K5O5U [C2/m, no. 12] by r²SCAN+U shifted to the HSE06 gap -> refractive index for 589 nm light polarised parallel to the b-axis 1.75, na(589 nm) 1.78, refractive index n for 589 nm light polarised normal to (001) 1.80
Cs2IrO4Tl2 [C2/m, no. 12] by r²SCAN+rVV10 shifted to the HSE06 gap -> principal refractive index at 589 nm (10° from a) 2.33, refractive index for 589 nm light polarised parallel to the b-axis 2.76, 589 nm index of refraction with vibration direction nearly normal to (001) 3.28
Pr(HPO3)(H2PO2)·2H2O [P212121, no. 19] by r²SCAN+rVV10 shifted to the HSE06 gap -> na(589 nm) 1.61, refractive index for 589 nm light polarised parallel to the b-axis 1.62, refractive index along the c axis at 589 nm 1.60
AuBr8Fe2 [C2/m, no. 12] by r²SCAN+U+rVV10 shifted to the HSE06 gap -> refractive index for 589 nm light polarised parallel to the b-axis 2.23, RI at 589 nm (almost normal to the bc plane) 2.75, n at 589 nm along the indicatrix axis 9° from the crystallographic c axis 2.99